Simulation summary

Compound  Space group  Method  Formation energy [eV/atom]  experiment
orthorhombic Zn3TeS2  I212121  r2SCAN  -0.61  -
rock-salt BaTe  Fm-3m  r2SCAN+rVV10  -2.11  formation enthalpy -269.6 kJ/mol